Simulation summary

Crystal & Space group & Method & Result \\
\hline
CrIrCoSn & F-43m & SOGGA & volume of the unit cell (16 atoms) 226.1 Å³ \\
In5PAs2Sb2 & Imm2, #44 & PET-OMat-S (machine-learned potential) & volume of the unit cell (20 atoms) 631.2 Å³; volume per atom 31.56 Å³ \\